Computed values

Q: What does PBEsol+DMFT give for trigonal Mn2W7 (P-3m1, No. 164)?
A: The largest paramagnetic-state d-shell local moment at long times is 1.510 μB, the maximum equal-time d-shell moment is 2.447 μB and the quasiparticle mass enhancement 1/Z is 2.086.

Task: estimate the PBEsol+DMFT result for a (110)-oriented surface of cubic Co3Al (Fm-3m, No. 225) (slab thickness = 5.9 Å).
Answer: largest paramagnetic-state d-shell local moment at long times 1.413 μB, maximum equal-time d-shell moment 1.786 μB and quasiparticle mass enhancement 1/Z 3.540

Q: What does PBEsol+DMFT give for Cd substituting for Pt (site 2 of 2) in D024 TiPt3 (P63/mmc) (8.33% Cd)?
A: The largest paramagnetic-state d-shell local moment at long times is 0.249 μB and the maximum equal-time d-shell moment is 1.598 μB.

Task: estimate the PBEsol+DMFT result for tetragonal Fe3PtNi4 (I4/mmm, No. 139).
Answer: largest paramagnetic-state d-shell local moment at long times 2.523 μB and maximum equal-time d-shell moment 2.755 μB

Q: What does PBEsol+DMFT give for Fe18ReGe17 (P-62m)?
A: The largest paramagnetic-state d-shell local moment at long times is 1.292 μB and the maximum equal-time d-shell moment is 2.062 μB.

Task: estimate the PBEsol+DMFT result for tetragonal Mn2CoNi (I-4m2, No. 119).
Answer: largest paramagnetic-state d-shell local moment at long times 2.140 μB and maximum equal-time d-shell moment 2.798 μB

Q: What does PBEsol+DMFT give for tetragonal CaTiMnP2 (I-4m2, No. 119)?
A: The largest paramagnetic-state d-shell local moment at long times is 1.556 μB, the maximum equal-time d-shell moment is 2.438 μB and the quasiparticle mass enhancement 1/Z is 2.546.

Q: What does PBEsol+DMFT give for a (110)-oriented surface of tetragonal NbNi (P4/mmm, No. 123) (slab thickness = 3.8 Å)?
A: The largest paramagnetic-state d-shell local moment at long times is 0.212 μB, the maximum equal-time d-shell moment is 1.807 μB and the quasiparticle mass enhancement 1/Z is 1.274.

Q: What does PBEsol+DMFT give for a (101)-oriented surface of tetragonal Pd5Ni (P4/mmm, No. 123) (slab thickness = 5.3 Å)?
A: The largest paramagnetic-state d-shell local moment at long times is 0.841 μB and the maximum equal-time d-shell moment is 1.056 μB.

Task: estimate the PBEsol+DMFT result for tetragonal FeRh4AuGa2 (P4/mmm, No. 123).
Answer: largest paramagnetic-state d-shell local moment at long times 2.886 μB and maximum equal-time d-shell moment 3.045 μB